DFT results

beta-tin Si by DFT-PBE (remark: doubtful: it includes the strain energy of another functional's geometry) → energy relative to the diamond cubic phase 291.2 meV atom⁻¹